First-principles data

r2SCAN run on Ir3 Mn1 Np2 in R3̄m, no. 166 finished: Fermi-level density of states = 0.95 per eV per atom
r2SCAN run on SrMg9Ag3 in C2/m finished: Fermi-level density of states = 0.46 per eV per atom
r2SCAN run on Hf1 Ta1 W1 in Imma, no. 74 finished: Fermi-level density of states = 1.15 per eV per atom
r2SCAN run on Ga1 Ni2 Tb6 in Immm, no. 71 finished: Fermi-level density of states = 0.83 per eV per atom
r2SCAN run on Cu6 In6 Sc1 in Immm, no. 71 finished: Fermi-level density of states = 0.26 per eV per atom
r2SCAN run on B1 La2 Ni1 Pt6 in R3̄m, no. 166 finished: Fermi-level density of states = 0.39 per eV per atom
r2SCAN run on LaSc3 in Imm2 finished: Fermi-level density of states = 1.45 per eV per atom
r2SCAN run on Ti1 V5 in C2/m, no. 12 finished: Fermi-level density of states = 0.89 per eV per atom
r2SCAN+rVV10 run on Ca1 P2 Sn2 in R3̄m, no. 166 finished: Fermi-level density of states = 0.080 per eV per atom
r2SCAN run on YRhPdSn in F-43m finished: Fermi-level density of states = 0.59 per eV per atom
r2SCAN run on P2 Pd1 Zr6 in P6̄2m, no. 189 finished: Fermi-level density of states = 0.73 per eV per atom
r2SCAN run on Ru5 Ti1 V4 in P4/mmm, no. 123 finished: Fermi-level density of states = 0.90 per eV per atom
r2SCAN run on Fe1 Mn3 Te6 in R3, no. 146 finished: Fermi-level density of states = 0.38 per eV per atom
r2SCAN run on Hf1 Ir2 La1 Sc1 in I4̄m2, no. 119 finished: Fermi-level density of states = 0.72 per eV per atom
r2SCAN run on Au2 Na2 Si1 in C2/c, no. 15 finished: Fermi-level density of states = 0.25 per eV per atom
r2SCAN run on Al1 B4 Hf1 in P6/mmm, no. 191 finished: Fermi-level density of states = 0.21 per eV per atom
r2SCAN run on Ba4 Pd1 Sn1 in C2/c, no. 15 finished: Fermi-level density of states = 0.67 per eV per atom
r2SCAN run on LaRh2In4 in Pnma finished: Fermi-level density of states = 0.61 per eV per atom
r2SCAN run on Ca3 Sn2 in P4/mbm, no. 127 finished: Fermi-level density of states = 0.44 per eV per atom
r2SCAN run on Co3 Mg1 Ti2 in P4/mmm, no. 123 finished: Fermi-level density of states = 0.42 per eV per atom
r2SCAN run on Mo9 Ni7 P6 in P1̄, no. 2 finished: Fermi-level density of states = 0.65 per eV per atom
r2SCAN run on N1 S4 Sc5 in I4/mmm, no. 139 finished: Fermi-level density of states = 0.40 per eV per atom
r2SCAN+rVV10 run on Au1 Bi2 Pr1 in P4/nmm, no. 129 finished: Fermi-level density of states = 0.34 per eV per atom
r2SCAN run on NbWSi4 in C2/m finished: Fermi-level density of states = 0.25 per eV per atom
r2SCAN run on Fe2RhIr9 in P4/mmm finished: Fermi-level density of states = 0.87 per eV per atom